With LDA, we obtain for Sn7C [Pm] a DOS within ~0.2 eV of EF of 0.231 states/eV per atom. Calculations on SnSbAs2 [R3m] with LDA yield a DOS within ~0.2 eV of EF of 0.426 states/eV per atom, a Fermi-surface average of vF of 8.156 10⁵ m/s, a Voigt–Reuss–Hill shear modulus of 9.57 GPa, an E_VRH of 26.84 GPa, a second-order elastic constant C11 of 90.58 GPa and a second-order elastic constant C12 of 44.41 GPa. With PBEsol, we obtain for AlNiSc(10-10) surface [P-62m] (17.7 Å slab) a DOS within ~0.2 eV of EF of 0.845 states/eV per atom. With HSE06, we obtain for Al2GaCuIr2Ti3(010) surface [Amm2] (12.4 Å slab) a DOS within ~0.2 eV of EF of 0.461 states/eV per atom. Calculations on the (001) surface of Ag4Zn [C2/m] (9.0 Å film) with HSE06 (remark: doubtful) yield a DOS within ~0.2 eV of EF of 0.258 states/eV per atom. With LDA, we obtain for the (001) surface of Zr2Si [I4/mmm] (7.6 Å film) a DOS within ~0.2 eV of EF of 1.176 states/eV per atom. With PBEsol, we obtain for the (100) surface of TiTa [P4/nmm] (14.7 Å film) a DOS within ~0.2 eV of EF of 1.601 states/eV per atom. Calculations on Ta5TiGe3 [R3] ((0001) plane strained biaxially by +1.6%, remaining dimensions unchanged) with PBEsol yield a DOS within ~0.2 eV of EF of 0.483 states/eV per atom, a strain-induced change in total energy of 8.843 meV/atom and an average in-plane stress (tensile positive) of 4.900 GPa. With r2SCAN, we obtain for FeCoNi3 [R3m] (at 4 GPa) a DOS within ~0.2 eV of EF of 0.869 states/eV per atom, a spin polarization near EF of -69.37 % and a largest atomic spin magnetic moment of 2.815 μ_B. With LDA (VWN)+SOC, we obtain for Sc2AsBi [P4/mmm] a DOS within ~0.2 eV of EF of 0.164 states/eV per atom and a Fermi-surface average of vF of 4.935 10⁵ m/s. With HSEsol, we obtain for Ni2B [I4/mcm] a DOS within ~0.2 eV of EF of 0.371 states/eV per atom. With HISS, we obtain for CoPd2CuSn4 [P3m1] a DOS within ~0.2 eV of EF of 0.398 states/eV per atom. Calculations on TaZrTiSe6 [P3m1] (+1.5% equibiaxial strain in (0001)) with LDA (VWN) yield a DOS within ~0.2 eV of EF of 0.420 states/eV per atom. With HSE06, we obtain for WCo2 [Fd-3m] (on the lattice of TaCo2) a DOS within ~0.2 eV of EF of 0.344 states/eV per atom, a spin polarization near EF of 4.39 % and a largest atomic spin magnetic moment of 2.179 μ_B. Calculations on Cu2Hg2CdTe5 [R3m] with LDA yield a DOS within ~0.2 eV of EF of 0.511 states/eV per atom. Calculations on GaPt2Sc [P4/mmm] with LDA yield a DOS within ~0.2 eV of EF of 0.355 states/eV per atom.